Calculated properties

Crystal; Symmetry; System; Theory; Remark; Result
melt-quenched amorphous Ge44Si21Te23Se12 (at.%); -; -; r2SCAN+rVV10; a learned potential made the glass; "⟨Z*⟩ of Ge 0.87 e; ⟨Z*⟩ of Se -2.00 e; ⟨Z*⟩ of Si 0.94 e; ⟨Z*⟩ of Te -1.55 e"
TiCoGe; P31m, no. 157; Ru on the Ge site (Ru(Ge)) (next to 3 Co and 6 Ti), 1 in 9; DFT (PBEsol); doubtful: it relaxed to a cell whose proportions differ from the given one's by over 8%; "density of states N(E) averaged over approximately E_F ± 0.4 eV 0.874 states/eV per atom; total spin moment per cell 0.000 μ_B; largest local spin magnetic moment μ_spin 0.000 μ_B"